Simulation summary

Within r2SCAN meta-GGA, rhombohedral K2O9Si3Ti (R3) is found to have a per-atom electron population of the occupied O(2p) states of 5.1 and a normalized first moment of the occupied O 2p projected density of states about the VBM of -2.39 eV. ilmenite-type lithium tantalate (R-3) was studied in r2SCAN meta-GGA, where its per-atom electron population of the occupied Ta(5d) states equals 2.3, its normalized first moment of the occupied Ta 5d projected density of states about the VBM equals -3.20 eV, its per-atom electron population of the occupied O(2p) states equals 4.9 and its normalized first moment of the occupied O 2p projected density of states about the VBM equals -1.78 eV.